| crystal | symmetry | theory | result |
|---|---|---|---|
| K3Fe2O3(PO4) | P1 | PBE | cell volume V 225.4 Å³; number of formula units Z 1 |
| Ca$_2$ZnO$_3$ | #164 | rigid-ion Morse (force field) | conventional cell volume (6 atoms) 72.31 Å³ |